Simulation summary

Formula, Symmetry, Case, Functional, Result
S₆Sn₂Zr, "P3̄1m, no. 162", "two-dimensional (2D) nanosheet, layer count 3", HISS+SOC, surface electron affinity (EA) 5.7 eV
Nb₂Zn, "P4/nmm, no. 129", -, MACE-MPA-0 (machine-learned potential), second-order elastic constant C44 30.83 GPa; Poisson's ratio (Voigt–Reuss–Hill average) 0.374; longitudinal wave speed c_L in a polycrystal 4.828 km/s; v_t (polycrystal) 2.165 km/s; Debye temperature from elastic constants 281.4 K
AlKO₈Se₂, "P3̄, no. 147", -, r²SCAN + spin-orbit coupling, spin-orbit-induced spin splitting in the valence band 0.00 meV; VB spin-splitting coefficient α 0.00 eV Å; spin-orbit-induced spin splitting in the conduction band 0.00 meV; coefficient α of the linear-in-k spin splitting in the conduction band 0.00 eV Å
RbNi2In9, P6/mmm, "(10-10) surface, no spin", r2SCAN, γ_surf 0.6 J/m²